| compound | case | experimental value | functional | remark | result |
|---|---|---|---|---|---|
| amorphous Al0.6Si0.4O1.7 on a 4H-SiC substrate | - | - | r2SCAN with hybrid band edges | a learned potential made the glass; this method failed a lab check: barrier for electrons | conduction-edge offset (insulator relative to the semiconductor) 1.52 eV |
| HfSi2 deposited on Si(100), with segregated Y | - | - | r2SCAN with HSE06 band edges | this method failed its lab check | electron barrier height 0.31 eV; hole barrier height 0.81 eV |
| PtSi on Si(110), with segregated Au | - | - | r2SCAN with HSE06 band edges | this method failed its lab check | electron barrier height 0.74 eV; hole barrier height 0.38 eV |
| RhTe2 on SiGe(001) | - | - | r2SCAN with HSE06 band edges | this method failed its lab check | electron barrier height 0.72 eV; hole barrier height 0.32 eV |
| TiAl(110) deposited on ZrSiO4(100) | - | - | r2SCAN+rVV10 with HSE06 band edges | this method failed a lab check: a barrier's change between two metals on one substrate | electron barrier height 1.54 eV; hole barrier height 4.95 eV |
| Na(110) deposited on SrCaSi(100) | - | - | r2SCAN+rVV10 with HSE06 band edges | this method failed a lab check: a barrier's change between two metals on one substrate | electron barrier height 0.0573 eV; hole barrier height 0.784 eV |
| HfNi2Si2 on GaN(10-10) | - | - | r2SCAN with HSE06 band edges | this method failed its lab check | electron barrier height 0.74 eV; hole barrier height 2.41 eV |
| α-W(100) deposited on BAs(100), lattice match 3 | - | - | r2SCAN+rVV10 with HSE06 band edges | this method failed a lab check: a barrier's change between two metals on one substrate | electron barrier height 1.25 eV; hole barrier height 0.500 eV |
| CoIn3 deposited on 3C-SiC(100) | - | - | r2SCAN with HSE06 band edges | this method failed its lab check | electron barrier height 0.57 eV; hole barrier height 1.65 eV |
| I4/mcm Ta2Si(101) on P21/c NdS2(100) | - | - | r2SCAN+rVV10 with HSE06 band edges | this method failed a lab check: a barrier's change between two metals on one substrate; 4f levels left out | electron barrier height -0.35 eV; hole barrier height 1.37 eV |
| CoSi(100) deposited on FeAs2(101) | - | - | r2SCAN+rVV10 with HSE06 band edges | this method failed a lab check: a barrier's change between two metals on one substrate | electron barrier height 0.88 eV; hole barrier height 0.44 eV |
| Ti2GaC(10-10) deposited on Te(10-10) | - | - | r2SCAN+rVV10 with HSE06 band edges | this method failed a lab check: a barrier's change between two metals on one substrate | electron barrier height 0.19 eV; hole barrier height 0.22 eV |
| Ag(111) bonded to KMgF3(110) | - | - | r2SCAN+rVV10 with HSE06 band edges | - | electron barrier height 3.48 eV |
| I4/mmm MoSi2(001) on I-42m Cu2CdSiTe4(001) | - | - | r2SCAN+rVV10 with HSE06 band edges | this method failed a lab check: a barrier's change between two metals on one substrate | electron barrier height 0.34 eV; hole barrier height 0.80 eV |
| YMg(110) deposited on As2Te3(201) | - | - | r2SCAN+rVV10 with HSE06 band edges | this method failed a lab check: a barrier's change between two metals on one substrate | electron barrier height 0.18 eV; hole barrier height 0.49 eV |
| K(110) bonded to SrO(001) | - | - | r2SCAN+rVV10 with HSE06 band edges | - | electron barrier height 1.58 eV |
| TiN(100) deposited on AlGaN2(010) [wurtzite (10-10)] | - | - | r2SCAN+rVV10 with HSE06 band edges | this method failed a lab check: a barrier's change between two metals on one substrate | electron barrier height 1.82 eV; hole barrier height 2.57 eV |
| Ag deposited on GaP(110) | - | Ag on GaP: Schottky barrier for electrons 1.2 eV (300 K, n-type) | r2SCAN with HSE06 band edges | this method failed a lab check: a barrier's change between two contacts on one III–V crystal; this method failed a lab check: a barrier's change between two nitrides or other such compounds on Si or Ge | electron barrier height 1.40 eV; hole barrier height 0.83 eV |
| Ti2AlN deposited on 4H-SiC(0001) | - | - | r2SCAN with HSE06 band edges | this method failed its lab check | electron barrier height 0.62 eV; hole barrier height 2.51 eV |
| WTe2(001) deposited on Sn2S3(001) | - | - | r2SCAN+rVV10 with HSE06 band edges | this method failed a lab check: a barrier's change between two metals on one substrate | electron barrier height 0.42 eV; hole barrier height 0.81 eV |
| Al substituting for Si at the C54-TiSi2(111)/Si(001) interface | 1.12×10¹⁴ per cm² | - | hybrid DFT (HSE06) | an idealized interface; the same calculation in r2SCAN failed its lab check | n-type Schottky barrier height 0.52 eV; hole Schottky barrier height 0.63 eV |
| Au(001) bonded to WO3(−101) | - | - | r2SCAN+rVV10 with HSE06 band edges | - | electron barrier height 0.101 eV |
| La(001) bonded to YOF(0001) | - | - | r2SCAN+rVV10 with HSE06 band edges | - | electron barrier height 1.46 eV |
| YAs deposited on ZnO(0001) | - | - | r2SCAN with HSE06 band edges | this method failed its lab check | electron barrier height -0.63 eV; hole barrier height 3.13 eV |
| Cr(110) bonded to ZrSiO4(101) | - | - | r2SCAN+rVV10 with HSE06 band edges | - | electron barrier height 2.23 eV |
| Nb(110) deposited on BiInO3(100) | - | - | r2SCAN+rVV10 with HSE06 band edges | this method failed a lab check: a barrier's change between two metals on one substrate | electron barrier height 1.61 eV; hole barrier height 2.23 eV |
| amorphous Si0.6Tb0.4O1.8 on a single-layer WS2 substrate | - | - | r2SCAN with hybrid band edges | a learned potential made the glass; this method failed its lab check; 4f levels left out | conduction-edge offset (insulator relative to the semiconductor) 2.504 eV; valence-edge offset (hole barrier) 2.789 eV |
| monolayer MoS2 on VS2 | - | - | r2SCAN+rVV10 with HSE06 band edges | this method failed a lab check: a barrier's change between two contacts, against spectra | electron barrier height 1.319 eV; hole barrier height 0.759 eV |
| Au(111) on Ga2O3(11−20) (corundum structure) | - | Au on Ga2O3 (β): Schottky barrier for electrons 1.71 eV (single crystal, (010) face, 300 K, inhomogeneous barrier, methods disagree, internal photoemission) | r2SCAN+rVV10 with HSE06 band edges | - | electron barrier height 1.07 eV |
| Cr3Si on Si(001), with segregated Se | - | - | r2SCAN with HSE06 band edges | this method failed its lab check | electron barrier height 0.43 eV; hole barrier height 0.69 eV |
| Sn(100) deposited on Ca2ZnN2(110) | - | - | r2SCAN+rVV10 with HSE06 band edges | this method failed a lab check: a barrier's change between two metals on one substrate | electron barrier height 0.198 eV; hole barrier height 1.40 eV |
| Ta5Si3 deposited on Ge(111) | - | - | r2SCAN with HSE06 band edges | - | electron barrier height 0.639 eV; hole barrier height 0.0132 eV |